Computed values

Crystal  Symmetry  Theory  Result
NbO6Rb2Ta  Imm2, No. 44  MACE-MPA-0 (machine-learned potential)  volume 14.1 Å³/atom
C2FeO6Sr  P-1, No. 2  r2SCAN+U shifted to the HSE06 gap  direct-transition absorption coefficient α(589 nm) 0.00 per μm; ideal PCE at 0.5 μm absorber thickness (direct transitions only) 0.0 %